Simulation summary

Li$_{2}$SrGeS$_{4}$ (I-42m) / DFT (r2SCAN) / energy above the convex hull 0.0 meV atom⁻¹ / atomization energy per atom 4.02 eV/atom / density 2.98 g/cm3; vs measured: density 3.027 g/cm³ (tetragonal, calculated from X-ray cell)
Sc$_{2}$Zr$_{2}$O$_{7}$ (C2/m) / DFT (r2SCAN) / formation enthalpy -3.62 eV/atom
Pb2HgSnS4 (Pmm2) / DFT (r2SCAN) / spectral reflectance at 589 nm 45.52 % / k (589 nm) 1.895 / refractive index at 193 nm 1.097 / k (193 nm) 1.653
Y$_{3}$Mg$_{4}$Ni$_{4}$ (Immm) / DFT (r2SCAN) / avg. Bader vol. (Y) 17.4 Å^3 / avg. Bader vol. (Mg) 7.7 Å^3 / avg. Bader vol. (Ni) 32.5 Å^3
NbNi$_{2}$Si$_{2}$ (I4/mmm) / PBEsol+DMFT / largest long-lived d-shell local moment in the paramagnetic state 0.112 Bohr magnetons / instantaneous d-shell moment (maximum over sites) 1.742 Bohr magnetons / mass enhancement factor 1.171
TiNiZn$_{2}$ (F-43m) / DFT (r2SCAN) / shear modulus of elasticity 53.9 GPa / modulus of elasticity 144 GPa / transverse contraction ratio 0.34 / density 7.51 g/cm3 / bulk modulus of elasticity 148 GPa / A$_{U}$ 3.3
Lu$_{4}$PAsBi$_{2}$ (P2/m) / r2SCAN+SOC / calculated bandgap energy 0.00 eV
Cs$_{3}$Hg$_{2}$NiF$_{9}$ (P-3m1) / r2SCAN+U / electron mass m* in the basal (ab) plane 0.43 m_0 / electron mass parallel to the c-axis 0.50 m_0